Computed values

Within LDA, Co3Ge2S2 [R-3m] is found to have a cell volume V (hexagonal axes) of 271.4 Å³ and a number of atoms in the cell of 21.
Within HSE06, Ba3Pd3Zn3GaSi2 [Cm] is found to have a cell volume V of 581.5 Å³, a number of atoms in the cell of 24 and a volume per atom of 24.23 Å³.
Within r2SCAN, Ge3C [R-3m] is found to have a volume of the unit cell (hexagonal axes, Z = 6) of 414.7 Å³.
Within PBE+D3(BJ), β-cristobalite SiO2 [I-42d] is found to have a unit cell volume of 162.1 Å³, a number of formula units Z of 4 and a volume per atom of 13.51 Å³.
Within r²SCAN+D3(BJ)-ATM, Sr2ZnGeN [P21/m] is found to have a cell volume V (10 atoms) of 229.3 Å³.
RbBrF2 [P63/mmc] was studied in HSE06, where its volume of the unit cell (8 atoms) equals 223.6 Å³.
ZnBe3O4 [I-42m] was studied in r2SCAN, where its cell volume V equals 126.7 Å³ and its number of formula units Z equals 2.
Mg2CdZnSO3 [Pm] was studied in LDA, where its cell volume (Z = 1) equals 116.1 Å³ and its volume per atom equals 14.51 Å³.